Hf1 Pt2 Se6 (space group #12)
functional: r2SCAN+D3(BJ)
average distance from the Hf site to its 6 nearest neighbors: 2.659 Å